We ran DFT (r2SCAN) on Ni7Ge4 [Imm2] and found that its cell volume (Z = 2) is 264.9 Å³. We ran MACE-MPA-0 (machine-learned potential) on NiZrGeAs [P4/nmm, no. 129] and found that its cell volume is 130.3 Å³ and its number of formula units Z is 2. We ran PET-OMAD-S (machine-learned potential) on Ga5AlAs2Sb4 [P3m1, no. 156] and found that its cell volume is 320.0 Å³ and its number of formula units Z is 1. When Sr2NbSnO6 [I4/m] is calculated with r2SCAN+rVV10, the cell volume is 266.3 Å³ and the number of atoms in the cell is 20. When TaMo3 [Immm] is calculated with hybrid DFT (HSE06), the cell volume (Z = 2) is 127.5 Å³. We ran MACE-MPA-0 (machine-learned potential) on Ta2S5 [Cmmm] and found that its cell volume is 347.7 Å³ and its number of formula units Z is 2. When ScInN2 [P4mm] is calculated with PET-OMat-S (machine-learned potential), the cell volume is 147.7 Å³, the number of formula units Z is 3 and the volume per atom is 12.31 Å³. When ordered Ba3Sb0.5P1.5 [I-42d, no. 122] is calculated with DFT (r2SCAN), the cell volume (80 atoms) is 3032 Å³ and the volume per atom is 37.90 Å³. When intermetallic SrNi2Zn2 [Fmmm, no. 69] is calculated with r2SCAN+rVV10, the cell volume (20 atoms) is 341.8 Å³. We ran DFT (LDA) on rubidium platinum sulfide (Rb2Pt3S4) [Fmmm, no. 69] and found that its cell volume (36 atoms) is 834.9 Å³ and its volume per atom is 23.19 Å³. We ran rVV10 on inverse perovskite Ti3InN and found that its cell volume is 74.88 Å³ and its number of formula units Z is 1. We ran rVV10 on alpha-GeTe [R3m] and found that its cell volume (hexagonal axes, Z = 3) is 176.0 Å³ and its volume per atom is 29.34 Å³. We ran DFT (PBEsol) on intermetallic InGa [R-3m, no. 166] and found that its cell volume (hexagonal axes) is 132.2 Å³ and its number of formula units Z is 3. We ran r2SCAN+U on NaMnF3 [Cmcm] and found that its cell volume is 245.6 Å³ and its number of formula units Z is 4. When LiAsF6 (lithium hexafluoroarsenate) [R-3, no. 148] is calculated with DFT (r2SCAN), the cell volume (hexagonal axes, 24 atoms) is 276.7 Å³ and the volume per atom is 11.53 Å³. We ran DFT (PBE) on L10-ordered MnGa and found that its cell volume (Z = 1) is 26.84 Å³. We ran DFT (r2SCAN) on monoclinic chromium(II) sulfide and found that its cell volume is 133.4 Å³, its number of atoms in the cell is 8 and its volume per atom is 16.68 Å³. We ran DFT (r2SCAN) on CaIn2SnSb4 [I-4] and found that its cell volume is 602.2 Å³ and its number of atoms in the cell is 16. We ran DFT (PBEsol) on bcc tantalum and found that its cell volume (2 atoms) is 35.30 Å³. When Ca2Rh4GeSb [Pmn21, no. 31] is calculated with DFT (r2SCAN), the cell volume is 297.3 Å³, the number of formula units Z is 2 and the volume per atom is 18.58 Å³. When BeCH4Br2 [Aem2] is calculated with r2SCAN+D3, the cell volume is 504.6 Å³ and the number of atoms in the cell is 32. When In2GaN2Sb [Imm2, no. 44] is calculated with DFT (PBEsol), the cell volume is 225.3 Å³, the number of atoms in the cell is 12 and the volume per atom is 18.78 Å³. We ran DFT (r2SCAN) on NbP2 (niobium diphosphide) [C2/m, no. 12] and found that its cell volume is 193.1 Å³, its number of formula units Z is 4 and its volume per atom is 16.09 Å³. When Hf4ZrBN4 [I4/m, no. 87] is calculated with DFT (r2SCAN), the cell volume (20 atoms) is 241.4 Å³. We ran hybrid DFT (HSE06) on calcium lead bismuth oxide (Ca2Pb3Bi2O2) [P-4m2, no. 115] and found that its cell volume (9 atoms) is 235.9 Å³. We ran RPBE on YAB (YAl3(BO3)4) [R32] and found that its cell volume (hexagonal axes, Z = 3) is 568.8 Å³. We ran SevenNet-0 (machine-learned potential) on Hf2Zr3AlN6 [C2] and found that its cell volume is 279.9 Å³, its number of atoms in the cell is 24 and its volume per atom is 11.66 Å³. When alpha-uranium(VI) oxide [P-3m1, no. 164] is calculated with DFT (r2SCAN), the cell volume is 51.14 Å³, the number of formula units Z is 1 and the volume per atom is 12.79 Å³. When AlB2P2As [I-4m2, no. 119] is calculated with DFT (PBEsol), the cell volume is 179.5 Å³, the number of formula units Z is 2 and the volume per atom is 14.95 Å³. We ran DFT (PBEsol) on Na3P (sodium phosphide) [Immm, no. 71] and found that its cell volume (8 atoms) is 165.0 Å³. We ran r2SCAN+rVV10 on cesium technetium telluride (CsTc3Te3) [Immm, no. 71] and found that its cell volume (28 atoms) is 818.7 Å³. When Cd5S3Te2 [R3m, no. 160] is calculated with PET-OMat-S (machine-learned potential), the cell volume (hexagonal axes) is 900.3 Å³, the number of formula units Z is 3 and the volume per atom is 30.01 Å³.